Computed values

compound	space group	method	remark	average electron effective mass [mₑ]
Sr3BN3	P4/mmm, tetragonal	TASK	-	0.40
PbTaNO2	Imma, orthorhombic	DFT (PBEsol)	doubtful	0.38